Simulation summary

- Mo₂ReS₈Ti (Imm2): GFN1-xTB (tight binding) (remark: doubtful: it relaxed to a cell whose proportions differ from the given one's by over 8%) conventional cell volume 409.5 Å³, number of atoms in the cell 24
- Cu₅Ni (P4/mmm): HSE06 conventional cell volume 70.02 Å³, number of atoms in the cell 6
- Ge₂LaNb₂ (I4/mmm): r²SCAN conventional cell volume 209.0 Å³, number of formula units Z 2
- FeLa₂ScSe₆ (Fm3̄m): CHGNet 0.3.0 (machine-learned potential) conventional cell volume (40 atoms) 928.1 Å³